Simulation summary

| compound | space group | case | method | remark | Seebeck coefficient at 900 K (doping 1e+18 per cm³) [μV/K] | Seebeck coefficient at 900 K (doping 1e+19 per cm³) [μV/K] | Seebeck coefficient at 900 K (doping 1e+20 per cm³) [μV/K] | Seebeck coefficient at 900 K (doping 1e+21 per cm³) [μV/K] |
|---|---|---|---|---|---|---|---|---|
| Na3SnSi3O9F | No. 12 | p-type carriers | r2SCAN with spin–orbit coupling | The holes are so heavy that they may hop rather than move in bands, which the calculation assumes | 786 | 588 | 390 | 192 |